First-principles data

crystal & symmetry & functional & unit cell volume (12 atoms) [Å³] \\
\hline
hexagonal CNi4Sr & P6/mmm & r²SCAN & 152.2 \\